Calculated properties

formula; symmetry; theory; remark; result
trigonal Hf2C; P-3m1, #164; DFT (r2SCAN); -; "unit cell volume 49.32 Å³; number of formula units Z 1; volume per atom 16.44 Å³"
tetragonal Cr5B3; I4/mcm, #140; DFT (r2SCAN); -; "unit cell volume 288.6 Å³; number of formula units Z 4"
B2 IrAl; Pm-3m; BLYP; -; unit cell volume (Z = 1) 28.42 Å³
cubic zirconium dialuminide; Fd-3m, #227; DFT (r2SCAN); -; "unit cell volume 421.4 Å³; number of atoms in the cell 24"
cubic ZrCa6S8; Fm-3m, #225; PET-OMat-S (machine-learned potential); -; unit cell volume (Z = 4) 1463 Å³
cubic FeVSb; F-43m, #216; SevenNet-0 (machine-learned potential); -; unit cell volume (Z = 4) 197.4 Å³
Rh7Ag; Fm-3m; DFT (r2SCAN); -; unit cell volume (32 atoms) 451.3 Å³
SiO2; Pccn; non-SCC DFTB (tight binding); -; unit cell volume (24 atoms) 313.2 Å³
trigonal In2Mn3VC2; P3m1, #156; optPBE-vdW; -; "unit cell volume 105.4 Å³; number of atoms in the cell 8; volume per atom 13.18 Å³"
orthorhombic MoNb2Ge; Ama2, #40; DFT (r2SCAN); -; "unit cell volume 260.6 Å³; number of atoms in the cell 16"
Y2NCl3; C2/c; DFT (r2SCAN); -; unit cell volume (Z = 4) 526.1 Å³
trigonal MoNb2ZrS8; P3m1, #156; DFT (LDA); doubtful; unit cell volume (12 atoms) 223.0 Å³
TiCoSn; F-43m; optB86b-vdW; -; "unit cell volume 205.8 Å³; number of formula units Z 4; volume per atom 17.15 Å³"
hexagonal Nb3HfN4; P-6m2, #187; MACE-MPA-0 (machine-learned potential); -; "unit cell volume 88.02 Å³; number of formula units Z 1"
rhombohedral BiIn2Se; R-3m, #166; PET-MAD-S 1.6 (machine-learned potential); -; "unit cell volume (hexagonal axes) 334.2 Å³; number of atoms in the cell 12"
Li2Fe2Sb3O12; P2; DFT (r2SCAN); -; "unit cell volume 208.2 Å³; number of formula units Z 1"
trigonal AlSbSe2Te; P3m1, #156; r2SCAN+rVV10; -; "unit cell volume 128.9 Å³; number of atoms in the cell 5"
hexagonal Zr2S3; P6322, #182; DFT-PBE; -; "unit cell volume 423.0 Å³; number of atoms in the cell 20"
stibnite (antimony sulfide); -; MACE-MPA-0+D3(BJ) (machine-learned potential); -; unit cell volume (20 atoms) 479.5 Å³
monoclinic VCr3Li3O8; C2/m, #12; PBE+U; -; "unit cell volume 295.5 Å³; number of atoms in the cell 30"
In2Ga2AsSb3; Pm; hybrid DFT (HSE06); -; "unit cell volume 242.3 Å³; number of formula units Z 1"
hexagonal Hg3Lu; P63/mmc, #194; r2SCAN+rVV10; -; unit cell volume (8 atoms) 176.2 Å³
orthorhombic ZnCd2Te3; Imm2, #44; DFT-PBEsol; -; unit cell volume (12 atoms) 383.8 Å³
tetragonal ZrHf3O8; P-4m2, #115; DFT-PBEsol; -; "unit cell volume 131.3 Å³; number of formula units Z 1; volume per atom 10.94 Å³"
tetragonal Pt4PaTh; I4mm, #107; DFT (r2SCAN); -; "unit cell volume 244.4 Å³; number of formula units Z 2; volume per atom 20.37 Å³"
triclinic NbSc4K3O10; P1, #1; r2SCAN+rVV10; -; "unit cell volume (18 atoms) 268.7 Å³; volume per atom 14.93 Å³"
orthorhombic CoScC2; Amm2, #38; optB88-vdW; -; "unit cell volume 84.32 Å³; number of formula units Z 2"
monoclinic ordered Ge0.25Si0.75O2; P2/m, #10; DFT-PBE; -; "unit cell volume 102.4 Å³; number of atoms in the cell 12"
TiMnPt2; I4/mmm; HISS; -; "unit cell volume (Z = 2) 120.9 Å³; volume per atom 15.11 Å³"
Y7NbPd40Sn8; I4/mmm; DFT (r2SCAN); -; "unit cell volume 1997 Å³; number of formula units Z 2; volume per atom 17.83 Å³"
Ni2Si; P-62m; DFT-PBEsol; -; "unit cell volume 95.93 Å³; number of atoms in the cell 9"
monoclinic SnSrS2; P21/c, #14; SevenNet-0 (machine-learned potential); -; unit cell volume (16 atoms) 441.1 Å³